Computed values

At the GGA-PBEsol level, the calcium manganese fluoride CaMnF6 in C2/m, monoclinic shows a largest local spin magnetic moment μ_spin of 2.676 μB and an energy relative to the R-3 phase of 1.84 meV per atom.